Calculated properties

formula	space group	functional	result
CuMgP	Pnma, no. 62	HSE06 + SOC	undoped c-axis Seebeck coefficient at 300 K -678 uV/K; undoped c-axis Seebeck coefficient at 600 K -336 uV/K; undoped c-axis Seebeck coefficient at 900 K -217 uV/K
Ag$_2$KPS$_4$	I$\bar{4}$2m, no. 121	r²SCAN + SOC	thermoelectric power of the undoped crystal at 900 K -413 uV/K